compound & space group & theory & result \\
\hline
Fe(TeO3)F & P21/c, monoclinic & r²SCAN+U & number of 2p electrons per oxygen atom in filled states 5.1; centroid of the occupied O 2p PDOS (E_VBM = 0) -2.61 eV; number of 2p electrons per fluorine atom in filled states 5.7; centroid of the occupied F 2p PDOS (E_VBM = 0) -3.67 eV \\
Y4Ag3Sn & I4/mmm, tetragonal & r2SCAN & number of 5p electrons per tin atom in filled states 3.3; Sn 5p-band center vs. E_F (occupied states) -2.38 eV \\
Co6OF11 & Cm & r²SCAN+U & number of 3d electrons per cobalt atom in filled states 7.1; centroid of the occupied Co 3d PDOS (E_VBM = 0) -2.63 eV; number of 2p electrons per oxygen atom in filled states 5.0; centroid of the occupied O 2p PDOS (E_VBM = 0) -2.71 eV; number of 2p electrons per fluorine atom in filled states 5.7; centroid of the occupied F 2p PDOS (E_VBM = 0) -4.42 eV \\
Ag2(O2)F3 & P-1, triclinic & r2SCAN & number of 4d electrons per silver atom in filled states 9.5; Ag 4d-band center vs. E_F (occupied states) -2.34 eV; number of 2p electrons per oxygen atom in filled states 3.8; O 2p-band center vs. E_F (occupied states) -6.26 eV; number of 2p electrons per fluorine atom in filled states 5.7; F 2p-band center vs. E_F (occupied states) -3.52 eV \\
Ag6(AsF6)F6 & R-3, rhombohedral & r2SCAN & number of 2p electrons per fluorine atom in filled states 5.5; F 2p-band center vs. E_F (occupied states) -4.84 eV \\
Ba4Au3Bi & I4/mmm, tetragonal & r2SCAN & number of 5p electrons per barium atom in filled states 6.0; Ba 5p-band center vs. E_F (occupied states) -14.40 eV; number of 5d electrons per gold atom in filled states 9.9; Au 5d-band center vs. E_F (occupied states) -4.40 eV; number of 6s electrons per bismuth atom in filled states 1.8; Bi 6s-band center vs. E_F (occupied states) -10.42 eV \\
C13H18N4O2S & P-1, triclinic & r²SCAN+rVV10 & number of 2p electrons per carbon atom in filled states 2.7; centroid of the occupied C 2p PDOS (E_VBM = 0) -5.19 eV; number of 1s electrons per hydrogen atom in filled states 0.6; centroid of the occupied H 1s PDOS (E_VBM = 0) -5.62 eV; number of 2p electrons per oxygen atom in filled states 4.4; centroid of the occupied O 2p PDOS (E_VBM = 0) -4.75 eV \\
AgInSn & Ima2, orthorhombic & r2SCAN & number of 5s electrons per tin atom in filled states 1.6; Sn 5s-band center vs. E_F (occupied states) -6.80 eV; number of 5p electrons per tin atom in filled states 2.5; Sn 5p-band center vs. E_F (occupied states) -3.16 eV \\
Zr4Co4Si7 & I4/mmm, tetragonal & r2SCAN & number of 4d electrons per zirconium atom in filled states 3.3; Zr 4d-band center vs. E_F (occupied states) -2.61 eV; number of 3d electrons per cobalt atom in filled states 8.0; Co 3d-band center vs. E_F (occupied states) -2.20 eV; number of 3p electrons per silicon atom in filled states 2.9; Si 3p-band center vs. E_F (occupied states) -4.12 eV \\
Sc3Ru2Pd & P4/mmm, tetragonal & r2SCAN & number of 3d electrons per scandium atom in filled states 1.8; Sc 3d-band center vs. E_F (occupied states) -1.96 eV; number of 4d electrons per ruthenium atom in filled states 7.6; Ru 4d-band center vs. E_F (occupied states) -1.78 eV; number of 4d electrons per palladium atom in filled states 9.3; Pd 4d-band center vs. E_F (occupied states) -3.48 eV \\
ScAg3In & Cmcm, orthorhombic & r2SCAN & number of 3d electrons per scandium atom in filled states 1.9; Sc 3d-band center vs. E_F (occupied states) -2.02 eV; number of 4d electrons per silver atom in filled states 9.8; Ag 4d-band center vs. E_F (occupied states) -5.37 eV; number of 5s electrons per indium atom in filled states 1.3; In 5s-band center vs. E_F (occupied states) -6.34 eV \\
LuFeH5 & Cmcm & r2SCAN & number of 1s electrons per hydrogen atom in filled states 1.2; centroid of the occupied H 1s PDOS (E_VBM = 0) -4.68 eV \\